DFT results

formula; space group; theory; unit cell volume [Å³]; number of formula units Z
ZrTiSSe3; Pm; rev-vdW-DF2; 135.9; 1